DFT results

vdW-DF3-opt1 predicts that Pd₃CaGe [P4mm] has a volume of the unit cell of 91.44 Å³ and a number of atoms in the cell of 5.

r²SCAN predicts that ZnAuCuHf [F4̄3m] has a unit cell volume of 256.2 Å³ and a number of formula units Z of 4.

r2SCAN+rVV10 gives C₄H₁₀K₂O₁₂P₄Zn₂ [P1̄] a cell volume (Z = 2) of 743.2 Å³ and a volume per atom of 10.93 Å³.

r²SCAN predicts that Co₁₅Mn₂La₂ [R3̄m] has a unit cell volume (hexagonal axes, Z = 3) of 765.5 Å³.

GGA-PBEsol predicts that TiHfCN [R3m] has a unit cell volume (hexagonal axes, Z = 3) of 129.0 Å³.

HSE06 predicts that Hf2Nb2Cu [I4/mmm] has a cell volume (10 atoms) of 185.1 Å³.

r2SCAN+U gives NaNdFeWO6 [P21] a volume of the unit cell of 242.2 Å³ and a number of formula units Z of 2.

r²SCAN predicts that V₃P [Pm3̄n] has a unit cell volume of 97.30 Å³ and a number of atoms in the cell of 8.